First-principles data

## Y₃Al₄Si₂ (P6̄2m, #189)
DFT-r2SCAN results
permittivity at 633 nm (ε1): 5.8
permittivity at 633 nm (ε2): 31

## C₁₀H₁₀BCl₂F₄Mo (Pmmn, #59)
DFT-HSE06 results
computed least direct gap: 2.73 eV

## BaY₂Si₂O₇F₂ (P1̄, #2), N atom occupying an O lattice site (N_O), 2i site at (0.32, 0.07, 0.35)
DFT-HSE06 results
transition level above valence band (+1/0): 1.56 eV
transition level below conduction band (+1/0): 5.37 eV
transition level above valence band (0/-1): 2.13 eV
transition level below conduction band (0/-1): 4.80 eV

## F-43m AlP(100) on I41/a SrMoO4(001)
r2SCAN+rVV10 results
work of separation: 1.52 J/m²
shortest distance across: 1.84 Å
interface dipole: 1.69 eV

## GaSiAsS (P3m1, #156), T/K = 600
r2SCAN+rVV10 results
frequency below which heat is carried in 100 nm grains (50%): 86 cm-1
frequency below which heat is carried in 100 nm grains (90%): 138 cm-1

## Ag3RuBr7 (Cm)
r2SCAN+rVV10 results
spin polarisation of current: -91 %

## Sr₂SnS₄ (Ama2, #40), Li atom occupying a Sr lattice site (Li_Sr), Wyckoff 4b, (x, y, z) = (0.25, 0.19, 0.46)
DD-RSH-CAM results
transition level above valence band (+1/-1): 1.32 eV
transition level below conduction band (+1/-1): 2.99 eV

## Rb₂Li₂GeS₄ (C2/c, #15)
r2SCAN+rVV10 shifted to the HSE06 gap results
refractive index at 589 nm (at 55° from c): 2.00
refractive index at 589 nm (along b): 2.03
refractive index at 589 nm (at 32° from a): 2.03